Calculated properties

* CoRu3Si8 (space group Pm-3m, No. 221): MACE-MPA-0 (machine-learned potential) cell volume (12 atoms) 175.4 Å³, volume per atom 14.61 Å³